| Formula | Space group | Functional | Result |
|---|---|---|---|
| La6As2P3Te | C2/m | r2SCAN+rVV10 | EF-referenced center of mass of the occupied As 4p partial DOS -2.07 eV; per-atom electron population of the occupied P(3p) states 3.8; EF-referenced center of mass of the occupied P 3p partial DOS -2.31 eV; per-atom electron population of the occupied Te(5s) states 1.6; EF-referenced center of mass of the occupied Te 5s partial DOS -11.74 eV; per-atom electron population of the occupied Te(5p) states 4.4 |
| Zr₃C₂Bi | P6₃/mmc | DFT (r2SCAN) | EF-referenced center of mass of the occupied Bi 6p partial DOS -3.63 eV |
| SnV4Se8 | C2/m | DFT (r2SCAN) | EF-referenced center of mass of the occupied Se 4p partial DOS -3.12 eV |
| Zn₂GeAs₃ | Cc | DFT (r2SCAN) | EF-referenced center of mass of the occupied As 4s partial DOS -10.55 eV; per-atom electron population of the occupied As(4p) states 4.0; EF-referenced center of mass of the occupied As 4p partial DOS -2.48 eV |
| CaAgSn₂Se₄ | P2/m | r2SCAN+rVV10 | EF-referenced center of mass of the occupied Se 4p partial DOS -3.01 eV |
| YScSb₂ | R-3m | r2SCAN+rVV10 | EF-referenced center of mass of the occupied Sb 5p partial DOS -2.39 eV |
| Sn₆SbTe₃S₂ | C2/m | r2SCAN+rVV10 | EF-referenced center of mass of the occupied Sb 5p partial DOS -3.04 eV; per-atom electron population of the occupied Te(5s) states 1.8; EF-referenced center of mass of the occupied Te 5s partial DOS -11.52 eV; per-atom electron population of the occupied Te(5p) states 4.3; EF-referenced center of mass of the occupied Te 5p partial DOS -3.06 eV; per-atom electron population of the occupied S(3p) states 4.6 |
| Ba₂Y₂Bi₂S | I4/mmm | r2SCAN+rVV10 | EF-referenced center of mass of the occupied Bi 6p partial DOS -2.71 eV; per-atom electron population of the occupied S(3p) states 4.7; EF-referenced center of mass of the occupied S 3p partial DOS -5.42 eV |
| AuGe₃Te₄ | Amm2 | r2SCAN+rVV10 | EF-referenced center of mass of the occupied Te 5s partial DOS -11.60 eV; per-atom electron population of the occupied Te(5p) states 4.1; EF-referenced center of mass of the occupied Te 5p partial DOS -3.34 eV |
| neptunium antimonide | Fm-3m | r2SCAN+rVV10 | EF-referenced center of mass of the occupied Sb 5p partial DOS -2.31 eV |
| Tl₃Mn₂VTe₆ | C2/m | r2SCAN+rVV10 | EF-referenced center of mass of the occupied V 3d partial DOS -1.25 eV; per-atom electron population of the occupied Te(5s) states 1.8; EF-referenced center of mass of the occupied Te 5s partial DOS -11.22 eV; per-atom electron population of the occupied Te(5p) states 4.5; EF-referenced center of mass of the occupied Te 5p partial DOS -2.70 eV |
| CsYbInSe₃ | Cmcm | r2SCAN+rVV10 | EF-referenced center of mass of the occupied In 5s partial DOS -7.84 eV; per-atom electron population of the occupied In(5p) states 1.6; per-atom electron population of the occupied Se(4p) states 4.7; EF-referenced center of mass of the occupied Se 4p partial DOS -3.79 eV |
| Y6GeSb2Se3 | C2/m | r2SCAN+rVV10 | EF-referenced center of mass of the occupied Sb 5s partial DOS -9.88 eV; per-atom electron population of the occupied Sb(5p) states 3.9; EF-referenced center of mass of the occupied Sb 5p partial DOS -2.89 eV; per-atom electron population of the occupied Se(4p) states 4.7; EF-referenced center of mass of the occupied Se 4p partial DOS -4.82 eV |
| Ag₃TeS₄ | Pmn2₁ | r2SCAN+rVV10 | EF-referenced center of mass of the occupied S 3p partial DOS -3.14 eV |